Calculated properties

formula	space group	method	remark	result
B1 GaAs	-	DFT-r2SCAN	-	unit-cell volume 151.0 Å³; number of formula units Z 4; volume per atom 18.88 Å³
CdYSn2	P4/mmm	DFT-PBEsol	-	volume of the conventional unit cell 95.59 Å³; number of atoms in the cell 4; volume per atom 23.90 Å³
TaTe$_5$	Cmcm	DFT-r2SCAN	-	conventional cell volume 807.1 Å³; number of atoms in the cell 24
w-BAs	-	GFN1-xTB (tight binding)	-	unit cell volume (4 atoms) 52.26 Å³
NdPbGe	Cmcm	DFT-r2SCAN	-	conventional cell volume (12 atoms) 323.4 Å³
PdCo$_2$B	Cmcm	GAM	doubtful	cell volume (16 atoms) 166.0 Å³
GeO$_2$	Pa$\bar{3}$	DFT-r2SCAN	-	unit-cell volume (Z = 4) 103.4 Å³
SrCuSF	P4/nmm	r2SCAN+D4	-	unit cell volume 132.7 Å³; number of atoms in the cell 8; volume per atom 16.59 Å³
VN	P6$_3$mc	DFT-PBEsol	-	conventional cell volume (Z = 2) 41.55 Å³; volume per atom 10.39 Å³
PbZrO$_3$	P4mm	DFT-PBEsol	-	unit cell volume 71.65 Å³; number of atoms in the cell 5
HfTaMoSe$_6$	C2	r2SCAN+rVV10	-	volume of the unit cell (Z = 12) 2510 Å³
LuC$_8$	P6/mmm	DFT-r2SCAN	-	cell volume (9 atoms) 89.62 Å³
ScRh$_4$PdGa$_2$	P4/mmm	DFT-r2SCAN	-	unit cell volume (8 atoms) 115.6 Å³
VMg$_3$Se$_4$	P$\bar{4}$3m	mBEEF	-	unit cell volume (Z = 1) 226.5 Å³
ScGa3O6	R3	DFT-PBE	-	volume of the conventional unit cell (hexagonal axes, Z = 3) 317.3 Å³; volume per atom 10.58 Å³
Zr$_2$CoSb$_2$	F$\bar{4}$3m	DFT-r2SCAN	-	volume of the unit cell (Z = 16) 1715 Å³; volume per atom 21.44 Å³
Sc$_3$AsS$_2$	P$\bar{3}$m1	r2SCAN+SOC	-	unit-cell volume (Z = 1) 111.7 Å³
Ga$_3$Al$_2$P$_4$Bi	R3m	DFT-PBEsol	-	cell volume (hexagonal axes, 30 atoms) 664.6 Å³; volume per atom 22.15 Å³
tetragonal Ru₄NbWTi₂	No. 123	r2SCAN+D3(BJ)	-	unit-cell volume (8 atoms) 117.4 Å³
AgCNS	R3m	PET-MAD-S 1.6 (machine-learned potential)	-	conventional cell volume (hexagonal axes) 276.2 Å³; number of atoms in the cell 12; volume per atom 23.02 Å³
BPS3	P213	r2SCAN+rVV10	-	cell volume V 530.2 Å³; number of atoms in the cell 20
V5Ga	Cmmm	DFT-r2SCAN	-	cell volume V (Z = 2) 164.4 Å³
In5GaAlN7	R3m	DFT-PBE	-	volume of the conventional unit cell (hexagonal axes, 42 atoms) 615.3 Å³
Sr2SnBiO6	Fm-3m	DFT-PBEsol	-	unit cell volume (Z = 4) 588.5 Å³; volume per atom 14.71 Å³